First-principles data

At the rev-vdW-DF2 level, LiTlBr$_{2}$Cl$_{2}$ (P2$_{1}$/m) ((2+2) SL) shows a mean bond length at the Cl site for 3-fold coordination of 2.620 Å and a mean bond length at the Br site for 3-fold coordination of 2.801 Å.